DFT results

r2SCAN run on half-Heusler LiGaSn finished: magnetic moment = 0.00 μB/formula unit
r2SCAN run on RbFeRuAs2 in I-4m2 finished: magnetic moment = 0.00 μB/formula unit
r²SCAN+rVV10 run on W2Te3S in Pm finished: magnetic moment = 0.00 μB/formula unit
r2SCAN run on Ca2Rh2Zn in Immm finished: magnetic moment = 0.00 μB/formula unit
r²SCAN+rVV10 run on Cu2SnO5 in P63/mmc finished: magnetic moment = 0.00 μB/formula unit
PBEsol run on La2NdAg in I4/mmm (remark: another spin order may be lower) finished: magnetic moment = 4.15 μB/formula unit
r2SCAN run on Na2CuP2O7 in C2/c finished: magnetic moment = 0.00 μB/formula unit
optB86b-vdW run on HfTe3 in P21/m finished: magnetic moment = 0.00 μB/formula unit
r²SCAN+U+rVV10 run on Fr3FeBr5 in Ibam finished: magnetic moment = 4.00 μB/formula unit
r²SCAN+U run on HgNi3SbO8 in R-3m (remark: the magnetic order is undecided) finished: magnetic moment = 1.00 μB/formula unit
r²SCAN+rVV10 run on AgGaI4 in Pmn21 finished: magnetic moment = 0.00 μB/formula unit
PBEsol run on BaCoSe2O8 in C2/m (remark: doubtful: the cell isn't fully relaxed; another spin order may be lower) finished: magnetic moment = 3.0 μB/formula unit
r²SCAN+rVV10 run on CaPdH2 in P4/mmm finished: magnetic moment = 0.00 μB/formula unit
PBE run on MnSiCO in Cm finished: magnetic moment = 0.00 μB/formula unit
r2SCAN run on CeTh2O4Se2 in I4mm finished: magnetic moment = 0.00 μB/formula unit
r²SCAN+rVV10 run on NaCrBr3 in Pnma finished: magnetic moment = 4.0 μB/formula unit
r²SCAN+U+rVV10 run on TlCaTiCl6 in C2/c finished: magnetic moment = 1.00 μB/formula unit
r2SCAN run on MgNiAl2O6 in R-3 finished: magnetic moment = 0.00 μB/formula unit
AM05 run on SrCu3Ge4O12 in Im-3 finished: magnetic moment = 3.0 μB/formula unit
r2SCAN run on BeTa2SiO8 in I-4m2 finished: magnetic moment = 0.00 μB/formula unit
r²SCAN+rVV10 run on La2ZrBe4 in R-3m finished: magnetic moment = 0.00 μB/formula unit
HSE12s run on NbMnAs in P-62m (remark: not the ground state) finished: magnetic moment = 3.87 μB/formula unit
PBE run on CoPdNi in I4mm finished: magnetic moment = 2.80 μB/formula unit
HSE06 run on MoBr3 in C2/m finished: magnetic moment = 0.00 μB/formula unit
r2SCAN run on CaEu2Al6Ge6 in P-31m (remark: another spin order may be lower) finished: magnetic moment = 13.81 μB/formula unit
PBE+U run on Ti2TaVSe8 in Cmm2 (remark: another spin order may be lower) finished: magnetic moment = 2.03 μB/formula unit
r2SCAN run on AgHg2InSe4 in Cm finished: magnetic moment = 0.00 μB/formula unit
r2SCAN run on Sr5Ga2Ge in I4/mcm finished: magnetic moment = 1.45 μB/formula unit
r2SCAN run on Ca4TiRuO8 in Cmmm (remark: another spin order may be lower) finished: magnetic moment = 2.00 μB/formula unit
r²SCAN+U run on Ac2CoFeO6 in Fm-3m finished: magnetic moment = 0.00 μB/formula unit
r²SCAN+rVV10 run on PbCdCl4 in I41/a finished: magnetic moment = 0.00 μB/formula unit
r2SCAN run on LuY2Ga3O9 in P63cm finished: magnetic moment = 0.00 μB/formula unit